Ca8IrPd2 in C2/m by DFT (r2SCAN) → energy above the hull (EAH) 76 meV per atom, E_coh 3.26 eV/atom, density of states at the Fermi energy 0.55 per eV per atom, bare Sommerfeld coefficient 14.2 mJ/(mol K²), density 3.86 g/cm^3, energy of formation including the spin-orbit interaction -0.342 eV/atom